Computed values

formula, space group, functional, total spin moment [μB per formula unit]
Li24AgNb7O32, R3m, DFT-r2SCAN, 0.00
KPd₂, Fd3̄m, DFT-r2SCAN, 0.00